Simulation summary

Crystal & Symmetry & Method & Result \\
\hline
Zr$_{3}$NiO & Cmcm, orthorhombic & r²SCAN & rms vibrational amplitude of zirconium along a single axis at T = 298 K 0.068 Å; rms vibrational amplitude of nickel along a single axis at T = 298 K 0.093 Å; rms vibrational amplitude of oxygen along a single axis at T = 298 K 0.074 Å \\
LiUNbO$_{6}$ & P2$_{1}$/c, monoclinic & r²SCAN & rms vibrational amplitude of lithium along a single axis at T = 298 K 0.142 Å; rms vibrational amplitude of uranium along a single axis at T = 298 K 0.063 Å; rms vibrational amplitude of niobium along a single axis at T = 298 K 0.067 Å; rms vibrational amplitude of oxygen along a single axis at T = 298 K 0.097 Å \\
Tm(SO$_{4}$)(OH) & P2$_{1}$/c, monoclinic & r²SCAN & rms vibrational amplitude of thulium along a single axis at T = 298 K 0.073 Å; rms vibrational amplitude of hydrogen along a single axis at T = 298 K 0.155 Å; rms vibrational amplitude of sulfur along a single axis at T = 298 K 0.070 Å; rms vibrational amplitude of oxygen along a single axis at T = 298 K 0.096 Å \\
Al$_{2}$Si$_{2}$O$_{7}$ & C2/c, monoclinic & r²SCAN & rms vibrational amplitude of aluminum along a single axis at T = 298 K 0.061 Å; rms vibrational amplitude of silicon along a single axis at T = 298 K 0.058 Å; rms vibrational amplitude of oxygen along a single axis at T = 298 K 0.077 Å \\
Ba$_{2}$Ir$_{3}$O$_{8}$ & C2/m, monoclinic & r²SCAN & rms vibrational amplitude of barium along a single axis at T = 298 K 0.092 Å; rms vibrational amplitude of iridium along a single axis at T = 298 K 0.072 Å; rms vibrational amplitude of oxygen along a single axis at T = 298 K 0.093 Å \\
La$_{2}$MgVO$_{6}$ & P2$_{1}$/c, monoclinic & r2SCAN+U & rms vibrational amplitude of lanthanum along a single axis at T = 298 K 0.074 Å; rms vibrational amplitude of magnesium along a single axis at T = 298 K 0.066 Å; rms vibrational amplitude of vanadium along a single axis at T = 298 K 0.060 Å; rms vibrational amplitude of oxygen along a single axis at T = 298 K 0.083 Å \\
langasite-type Sr$_{3}$Al$_{3}$TaSi$_{2}$O$_{14}$ & - & r²SCAN & rms vibrational amplitude of strontium along a single axis at T = 298 K 0.083 Å; rms vibrational amplitude of aluminum along a single axis at T = 298 K 0.070 Å; rms vibrational amplitude of tantalum along a single axis at T = 298 K 0.064 Å; rms vibrational amplitude of silicon along a single axis at T = 298 K 0.069 Å; rms vibrational amplitude of oxygen along a single axis at T = 298 K 0.090 Å \\
CaFeGaO4 & Cmcm & r2SCAN+U & rms vibrational amplitude of calcium along a single axis at T = 298 K 0.081 Å; rms vibrational amplitude of iron along a single axis at T = 298 K 0.081 Å; rms vibrational amplitude of gallium along a single axis at T = 298 K 0.079 Å; rms vibrational amplitude of oxygen along a single axis at T = 298 K 0.089 Å \\
CuMg$_{2}$GaSe$_{4}$ & I$\bar{4}$2m, tetragonal & r²SCAN & rms vibrational amplitude of copper along a single axis at T = 298 K 0.141 Å; rms vibrational amplitude of magnesium along a single axis at T = 298 K 0.118 Å; rms vibrational amplitude of gallium along a single axis at T = 298 K 0.105 Å; rms vibrational amplitude of selenium along a single axis at T = 298 K 0.105 Å \\
LiGaW$_{2}$O$_{8}$ & P2/c, monoclinic & r²SCAN & rms vibrational amplitude of lithium along a single axis at T = 298 K 0.133 Å; rms vibrational amplitude of gallium along a single axis at T = 298 K 0.070 Å; rms vibrational amplitude of tungsten along a single axis at T = 298 K 0.062 Å; rms vibrational amplitude of oxygen along a single axis at T = 298 K 0.079 Å \\
CaGeO$_{3}$ wollastonite & P$\bar{1}$, triclinic & r²SCAN & rms vibrational amplitude of calcium along a single axis at T = 298 K 0.085 Å; rms vibrational amplitude of germanium along a single axis at T = 298 K 0.074 Å; rms vibrational amplitude of oxygen along a single axis at T = 298 K 0.105 Å \\
GdFe$_{4}$B & P6/mmm, hexagonal & r²SCAN & rms vibrational amplitude of gadolinium along a single axis at T = 298 K 0.070 Å; rms vibrational amplitude of iron along a single axis at T = 298 K 0.066 Å; rms vibrational amplitude of boron along a single axis at T = 298 K 0.075 Å \\
Sr$_{2}$Al$_{2}$SiO$_{7}$ & P2$_{1}$, monoclinic & r²SCAN & rms vibrational amplitude of strontium along a single axis at T = 298 K 0.082 Å; rms vibrational amplitude of aluminum along a single axis at T = 298 K 0.068 Å; rms vibrational amplitude of silicon along a single axis at T = 298 K 0.066 Å; rms vibrational amplitude of oxygen along a single axis at T = 298 K 0.086 Å \\
Cs2ThF6 & Immm & r²SCAN & rms vibrational amplitude of cesium along a single axis at T = 298 K 0.139 Å; rms vibrational amplitude of thorium along a single axis at T = 298 K 0.101 Å; rms vibrational amplitude of fluorine along a single axis at T = 298 K 0.148 Å \\
Ag$_{2}$AuAlF$_{6}$ & C2/m, monoclinic & r²SCAN & rms vibrational amplitude of silver along a single axis at T = 298 K 0.128 Å; rms vibrational amplitude of gold along a single axis at T = 298 K 0.116 Å; rms vibrational amplitude of aluminum along a single axis at T = 298 K 0.101 Å; rms vibrational amplitude of fluorine along a single axis at T = 298 K 0.144 Å \\
Ba$_{4}$Hf$_{3}$O$_{10}$ & I4/mmm, tetragonal & r²SCAN & rms vibrational amplitude of barium along a single axis at T = 298 K 0.081 Å; rms vibrational amplitude of hafnium along a single axis at T = 298 K 0.055 Å; rms vibrational amplitude of oxygen along a single axis at T = 298 K 0.095 Å \\
AsSBr & P21/c & r2SCAN+rVV10 & rms vibrational amplitude of arsenic along a single axis at T = 298 K 0.141 Å; rms vibrational amplitude of sulfur along a single axis at T = 298 K 0.145 Å; rms vibrational amplitude of bromine along a single axis at T = 298 K 0.158 Å \\
Sr$_{6}$ScGa(BO$_{3}$)$_{6}$ & R$\bar{3}$, rhombohedral & r²SCAN & rms vibrational amplitude of strontium along a single axis at T = 298 K 0.081 Å; rms vibrational amplitude of scandium along a single axis at T = 298 K 0.069 Å; rms vibrational amplitude of gallium along a single axis at T = 298 K 0.067 Å; rms vibrational amplitude of boron along a single axis at T = 298 K 0.074 Å; rms vibrational amplitude of oxygen along a single axis at T = 298 K 0.087 Å \\